Computed values

Task: estimate the DFT (PBE) result for beta-Sn (ε$_{biax}$ = +1.5% in the (001) plane).
Answer: ħω_p,c 8.157 eV, direction-averaged ρλ 8.483 10⁻¹⁶ Ω m², basal-plane ρλ 8.031 10⁻¹⁶ Ω m² and bulk resistivity × MFP, c direction 9.561 10⁻¹⁶ Ω m²

Q: What does DFT (PBEsol) give for Nb$_{2}$C (P-3m1) (remark: doubtful)?
A: The ħω_p,c is 3.343 eV.

Task: estimate the DFT (PBEsol) result for CuAl$_{4}$ (I4/mmm) (remark: doubtful).
Answer: ħω_p,c 8.278 eV and bulk resistivity × MFP, c direction 8.439 10⁻¹⁶ Ω m²